Computed values

Compound, Symmetry, Functional, Highest polar longitudinal optical phonon frequency [1/cm]
tetragonal Ba4In2S5Se2, "P4/mbm, No. 127", r2SCAN and r2SCAN+rVV10, 367
rhombohedral Al2MnO6Ti, "R3, No. 146", r2SCAN+U and HSE06, 806